{"compound": "cubic FeCo2Zn", "space_group": "Fm-3m, no. 225", "method": "WC", "net moment [μB per atom]": 1.18}
{"compound": "orthorhombic ZnSiO3", "space_group": "Pbca, no. 61", "method": "r²SCAN", "net moment [μB per atom]": 0.00}
{"compound": "monoclinic Sr2RuZnO6", "space_group": "C2/m, no. 12", "method": "GGA-PBEsol", "net moment [μB per atom]": 0.20}
{"compound": "orthorhombic LiBaYTe3", "space_group": "Cmcm, no. 63", "method": "r2SCAN+rVV10", "net moment [μB per atom]": 0.00}
{"compound": "tetragonal HfMn2Si2", "space_group": "I4/mmm, no. 139", "method": "r²SCAN", "net moment [μB per atom]": 0.87}
{"compound": "Sr3NiTa2O9", "space_group": "P-3m1", "method": "r2SCAN+U", "net moment [μB per atom]": 0.00}
{"compound": "cubic CoIn4", "space_group": "Im-3m, no. 229", "method": "r²SCAN", "net moment [μB per atom]": 0.25}
{"compound": "monoclinic Na2SrUBr8", "space_group": "P2/m, no. 10", "method": "r2SCAN+U", "net moment [μB per atom]": 0.17}
{"compound": "La2FeSbO7", "space_group": "Imma", "method": "r2SCAN+U", "net moment [μB per atom]": 0.00}
{"compound": "HfCo5", "space_group": "P6/mmm", "method": "r²SCAN", "net moment [μB per atom]": 1.25}
{"compound": "rhombohedral InGaTeSe", "space_group": "R3m, no. 160", "method": "r²SCAN", "net moment [μB per atom]": 0.00}
{"compound": "FeCo2B", "space_group": "Pnma", "system": "+1% biaxial strain in the (100) plane", "method": "TASK", "remark": "doubtful: the run may have ended in a false, metastable or unconverged electronic or spin state", "net moment [μB per atom]": 1.41}